Computed values

[r2SCAN] HgMg3Te4 in P-43m: unit-cell volume = 273.5 Å³, number of formula units Z = 1
[PBEsol] Ni3ZnPtFe5 in P4mm: unit-cell volume (10 atoms) = 116.0 Å³